Simulation summary

crystal & symmetry & theory & remark & result \\
\hline
tetragonal TiSi$_5$Mo$_2$Ru$_4$ & I4/mmm, #139 & LDA & - & unit cell volume (24 atoms) 308.8 Å³; volume per atom 12.87 Å³ \\
trigonal Sc$_2$CuAl$_3$ & P3m1, #156 & OFR2 & - & unit cell volume 105.2 Å³; number of formula units Z 1 \\
monoclinic NbMo$_3$ & P2/m, #10 & PBEsol & - & volume of the conventional unit cell 63.20 Å³; number of formula units Z 1 \\
monoclinic Y$_4$P$_2$SeS & P2/m, #10 & r2SCAN & - & unit-cell volume 182.1 Å³; number of formula units Z 1 \\
monoclinic Co$_3$Ni$_2$Si$_{10}$ & C2/m, #12 & MACE-MPA-0 (machine-learned potential) & - & unit cell volume (Z = 2) 393.1 Å³ \\
monoclinic Pb$_2$SeTe & P2/m, #10 & PET-OMAD-S (machine-learned potential) & - & cell volume 370.6 Å³; number of formula units Z 3 \\
monoclinic AgCNS & C2/c, #15 & PBEsol & doubtful: it relaxed to a cell whose proportions differ from the given one's by over 8% & unit cell volume (32 atoms) 552.2 Å³ \\
monoclinic Ca$_4$YScTe$_6$ & C2/m, #12 & PBEsol & - & unit cell volume 696.9 Å³; number of formula units Z 2 \\
alpha′-Ag$_3$In & - & r2SCAN & - & unit-cell volume 73.47 Å³; number of atoms in the cell 4 \\
tetragonal InMn$_2$Rh$_3$ & P4/mmm, #123 & r2SCAN & - & conventional cell volume 89.12 Å³; number of formula units Z 1 \\
trigonal SrBaCu$_2$As$_2$ & P-3m1, #164 & PBEsol & - & volume of the conventional unit cell 137.2 Å³; number of atoms in the cell 6; volume per atom 22.86 Å³ \\
tetragonal PtCd$_3$ & I4/mmm, #139 & r2SCAN & - & cell volume V (Z = 2) 147.8 Å³; volume per atom 18.47 Å³ \\
RbV3NbO9 & Pmn21 & PBE+U & - & unit cell volume 374.6 Å³; number of atoms in the cell 28 \\
triclinic KSeCN & P-1, #2 & r2SCAN+rVV10 & - & cell volume V (8 atoms) 192.5 Å³ \\
trigonal NdSiBO$_5$ & P3$_1$, #144 & r2SCAN & - & cell volume V (24 atoms) 267.6 Å³; volume per atom 11.15 Å³ \\
monoclinic ScGa$_2$AlS$_6$ & C2/c, #15 & r2SCAN & - & conventional cell volume 802.8 Å³; number of atoms in the cell 40 \\
orthorhombic TaMoWReSe$_8$ & Pmm2, #25 & LDA & - & unit cell volume (Z = 1) 231.2 Å³ \\
CuBO2 & C2/c & MACE-MPA-0+D3(BJ) (machine-learned potential) & - & unit cell volume 176.3 Å³; number of atoms in the cell 16 \\
C15 HfW$_2$ & - & PW91 & - & unit cell volume (Z = 8) 443.5 Å³; volume per atom 18.48 Å³ \\
orthorhombic Na$_4$FeO$_3$ & Pmmn, #59 & r2SCAN & - & volume of the conventional unit cell 263.8 Å³; number of formula units Z 2; volume per atom 16.49 Å³ \\
triclinic LaLu$_5$WO$_{12}$ & P1, #1 & r2SCAN & - & unit cell volume 253.0 Å³; number of atoms in the cell 19 \\
tetragonal GdRhSi$_3$ & I4mm, #107 & r2SCAN & - & unit-cell volume 170.0 Å³; number of atoms in the cell 10 \\
monoclinic Tl$_3$LaNp$_2$S$_6$ & C2/m, #12 & r2SCAN+rVV10 & - & unit cell volume (Z = 2) 663.6 Å³ \\
monoclinic Pd$_2$Pt$_3$Ga & C2/m, #12 & r2SCAN & - & volume of the conventional unit cell (36 atoms) 538.9 Å³ \\